Q: What does RPBE give for As<sub>12</sub>TcW<sub>5</sub>(001) [#1]?
A: The RPBE-calculated hydrogen adsorption energy ΔE_H* is -0.09 eV, the ΔE_OH* (RPBE) is 0.28 eV and the H adsorption energy minus OH adsorption energy (RPBE) is -0.37 eV.

Q: What does RPBE give for the (111) surface of Fe6Sn23 [Fm-3m]?
A: The RPBE-calculated hydrogen adsorption energy ΔE_H* is 0.05 eV, the ΔE_OH* (RPBE) is 0.28 eV and the H adsorption energy minus OH adsorption energy (RPBE) is -0.24 eV.